Simulation summary

When monoclinic InCrSe3 (indium chromium selenide) (P21/m) is calculated with r2SCAN+rVV10 shifted to the HSE06 gap, the refractive index extrapolated to infinite wavelength is 3.22, the electronic dielectric constant is 10.4, the index of refraction n for 589 nm light is 3.99, the optical birefringence (λ → ∞) is 0.225, the birefringence at 589 nm is 0.475 and the lowest photon energy with direct absorption coefficient α_dir ≥ 1 μm⁻¹ is 1.56 eV.

When orthorhombic BaYAuTe3 (barium yttrium gold telluride) (Cmcm) is calculated with r2SCAN+rVV10 shifted to the HSE06 gap, the refractive index extrapolated to infinite wavelength is 2.97, the electronic dielectric constant is 8.82, the index of refraction n for 589 nm light is 3.47, the optical birefringence (λ → ∞) is 0.092, the birefringence at 589 nm is 0.116 and the lowest photon energy with direct absorption coefficient α_dir ≥ 1 μm⁻¹ is 1.88 eV.